Calculations on In3PdNi2 (space group #65) with WC yield a volume of the unit cell (Z = 2) of 217.8 Å³ and a volume per atom of 18.15 Å³.
Calculations on V7CrBa16F48 (space group #2) with r2SCAN+U yield a volume of the conventional unit cell (Z = 1) of 1236 Å³.